Computed values

NdOs2GeC(110) (Cmcm); RPA, on RPBE's structures; RPA adsorption energy of CO -2.41 eV